Calculated properties

- rhombohedral BiCa2Cl [#166], gap: own, wavelength: 2000, thickness: 500: r2SCAN+rVV10 with independent particles and r2SCAN+rVV10's gap, at 2000 nm refractive index at 2000 nm (for photon energies below the direct gap) 2.77, birefringence at 2000 nm (if below the direct band gap) 0.084